Computed values

- Ni2U (#194), neutral U_Ni (site 2 of 2), 36 atoms/cell: PBEsol spin polarisation near the Fermi level 17.24 %
- AlCu4Ni2 (#160), -2.4% (0001) biaxial strain: LDA (remark: doubtful) spin polarisation near the Fermi level -10.93 %
- YMn2GeSi (I4mm), (100) surface, 3.9 Å film: r2SCAN spin polarisation near the Fermi level 6.19 %, largest spin moment on one atom 3.420 μB
- Mn2CoS2O4 (Cm): MS-B86bl (remark: doubtful) spin polarisation near the Fermi level 74.11 %
- FeSbV (#194), uniaxial ε_[1-100] = +3%, ε⊥ = 0: HSE06 (remark: doubtful) spin polarisation near the Fermi level -3.23 %, largest spin moment on one atom 2.593 μB
- CdCo3Ge2 (#191): r2SCAN+rVV10 (remark: doubtful) spin polarisation near the Fermi level -36.49 %
- AlO6V2 (#12): r2SCAN spin polarisation near the Fermi level 99.56 %, largest spin moment on one atom 0.536 μB
- S4SnV (#31), two-dimensional (2D) nanosheet, 2-layer: rVV10 spin polarisation near the Fermi level 68.05 %, largest spin moment on one atom 0.747 μB